Calculated properties

We ran DFT (r2SCAN) on La$_3$YCu$_2$ [Pmc2$_1$, no. 26] and found that its elastic modulus c$_{11}$ is 64.9 GPa, its elastic modulus c$_{12}$ is 29.7 GPa, its elastic modulus c$_{13}$ is 29.5 GPa, its elastic modulus c$_{22}$ is 63.5 GPa, its elastic modulus c$_{23}$ is 39.4 GPa and its elastic modulus c$_{33}$ is 62.6 GPa. When SrCaRh2In4 [Amm2] is calculated with DFT (r2SCAN), the elastic modulus c$_{11}$ is 99.4 GPa, the elastic modulus c$_{12}$ is 76.9 GPa, the elastic modulus c$_{13}$ is 38.7 GPa, the elastic modulus c$_{22}$ is 95.8 GPa, the elastic modulus c$_{23}$ is 42.6 GPa and the elastic modulus c$_{33}$ is 77.1 GPa.